Simulation summary

With DFT (LDA), we obtain for InBAs2 in R3m, No. 160 a cell volume V (hexagonal axes) of 240.0 Å³ and a number of atoms in the cell of 12. Calculations on LaTi2CoIr in Cmcm, No. 63 with DFT-HSE06 yield a conventional cell volume of 371.9 Å³ and a number of formula units Z of 4. With DFT-PBEsol, we obtain for PbBi2TiO6 in Pmm2 a unit cell volume (Z = 1) of 168.9 Å³. With DFT-PBEsol, we obtain for titanium(II) sulfide in P6_3/mmc, No. 194 a volume of the conventional unit cell of 57.04 Å³ and a number of atoms in the cell of 4.